Calculated properties

Formula & Symmetry & System & Functional & Remark & Result \\
\hline
Ga2GeSe & I-42d & - & r²SCAN & - & electron Frohlich coupling 0.097; electron polaron binding 2.6 meV; electron polaron mass 0.055 m_e; hole Frohlich coupling 0.323; hole polaron binding 8.5 meV; hole polaron mass 0.62 m_e \\
Sc₂N & I4₁/amd, No. 141 & - & r²SCAN & - & site moments (Sc) 0.15 μB \\
Ba₃SiCl₂ & Immm, No. 71 & (100) surface, 4.7 Å film & HSEsol & - & calculated smallest direct gap 0.555 eV \\
BiSc(BO₃)₂ & R3̄, No. 148 & Sn substituting for Bi, in the growth that favours it most & r²SCAN with HSE06 band edges & - & formation energy with Fermi level in mid gap 1.30 eV \\
TiRhCuAl & F4̄3m, No. 216 & - & GGA-PBEsol & - & lowest optical phonon at the zone centre (negative if imaginary) 116.7 cm⁻¹ \\
cubic cadmium(II) telluride & - & As substituting for Te, in the growth that favours it most & r²SCAN+rVV10 with HSE06 band edges & further charges may be stable & formation energy with Fermi level in mid gap 0.45 eV \\
WMoSTe₃ & P2₁/m, No. 11 & freestanding sheet, 1 layer & HSE06 & doubtful & surface ionization energy 5.5 eV \\
Ba2MgP2 & Cmc21 & at 600 K & r²SCAN+rVV10 & - & frequency below which heat is carried in 100 nm grains (50%) 49 cm-1; frequency below which heat is carried in 100 nm grains (90%) 179 cm-1 \\